NiCu4Au5 (P4/mmm)
functional: DFT (r2SCAN)
main component V_zz of the EFG tensor at Ni: -0.98 ×10²¹ V/m²
(V_xx − V_yy)/V_zz at the Ni site: 0.00
Ni quadrupolar coupling constant C_Q (absolute value): 3.84 MHz
max. NQR freq. (Ni): 1.92 MHz

α-Al2O3 (R-3c), Fe on Al's site
functional: r2SCAN with HSE06 band edges
zero-phonon line energy E_ZPL for capture of a hole by the defect with charge -1: 4.58 eV
Franck–Condon shift for hole capture at charge -1: 1.10 eV
mean energy of the phonons coupled to hole capture by a centre of charge -1: 90 meV
lower bound to the Huang-Rhys S factor for hole capture at a centre in charge state -1: 12.3
classical hole capture barrier (q = -1): 2.76 eV
PL peak position for radiative hole capture by the -1 charge state: 3.48 eV

CuSiSr₂(112̄0) slab (R3m, No. 160), t_film = 6.2 Å
functional: DFT (r2SCAN)
electron work function: 2.8 eV

Mg₃N₄Re (Pmn2₁, No. 31)
functional: DFT (r2SCAN)
density: 5.09 g/cm3
cohesive energy of the solid: 4.75 eV/atom

AuBaInZn (R3m, No. 160)
functional: DFT (r2SCAN)
ΔH_f: -0.5 eV/atom

monoclinic CoGe (001)/rhombohedral PtTe (0001)
functional: r2SCAN+rVV10
work per unit area to separate the interface into two free surfaces: 1.86 J/m^2
shortest distance across the interface: 2.43 Å
Φ(film) − Φ(substrate): -0.88 eV

CeHTe (P6̄m2, No. 187)
functional: DFT (r2SCAN)
magnetization M: 0.0 μB per atom

GeI₄Pb (C2/m, No. 12)
functional: r2SCAN+rVV10
ΔH_f: -0.5 eV/atom

anglesite (PbSO4) (Pnma)
functional: revPBE+D3
remark: D3 may have made this false
ΔH_f: -1.5 eV/atom
experiment: formation enthalpy -219.9 kcal/mol (BaSO4 type, 298 K)

gamma-Ca₂O₄Si, N dopant on an O site, 4c (0.41, 0.25, 0.25)
functional: r2SCAN with HSE06 band edges
E_ZPL (electron capture, initial charge 0): 3.10 eV
lattice relaxation energy for electron capture by the 0 charge state: 1.21 eV
mean phonon energy E_ph for capture of an electron by the 0 charge state: 72 meV
Huang–Rhys factor (lower bound) for electron capture in the 0 charge state: 16.7
classical barrier for nonradiative electron capture in the 0 charge state: 0.74 eV
E_em (radiative e⁻ capture, initial charge 0): 1.89 eV

YScN2 (R-3m), at 600 K
functional: DFT (r2SCAN)
phononic part of the thermal conductivity: 7.0 W/(m·K)
isotopically pure κ_ph: 7.0 W/(m·K)
polycrystalline lattice thermal conductivity (100 nm grain size): 5.5 W/(m·K)
phononic thermal diffusivity: 2.3 mm²/s
isochoric volumetric heat capacity: 3.00 MJ/(m³ K)
heat-capacity-weighted phonon–phonon linewidth in per cent of frequency: 4.2

alpha-AgF2 (Pbca)
functional: DFT (r2SCAN)
decomposition energy per F₂ released: 3.31 eV per molecule
first-step weight loss due to F₂ release: 8.7 %

Ge₂Sc₅ (C2/c, No. 15)
functional: DFT (r2SCAN)
modulus of rigidity: 43 GPa

I4/mmm Pt2Si(100) on Fm-3m SrSe(100)
functional: r2SCAN+rVV10 with HSE06 band edges
remark: this method failed a lab check: a barrier's change between two metals on one substrate
φ_Bn: 1.23 eV
φ_Bp: 1.71 eV

BiCr₄O₁₄Rb (P2₁/c, No. 14), Sn dopant on a Bi site
functional: r2SCAN with HSE06 band edges
charge-state transition level (+/0) referenced to the VBM: 2.62 eV
charge-state transition level (+/0) under the CBM: 0.81 eV
charge-state transition level (0/-) referenced to the VBM: 2.81 eV
charge-state transition level (0/-) under the CBM: 0.61 eV

AlKO₄Si (I4̄, No. 82), -1.5% biaxial strain in (001), no Poisson relaxation
functional: HSE06+BSE
binding energy E_bind of the lowest momentum-direct exciton: 1.103 eV
589 nm reflectivity: 5.408 %
n at 589 nm: 1.606
experiment: unstrained AlKO4Si (kaliophilite): refractive index 1.532 (at 589 nm, single tabulated index)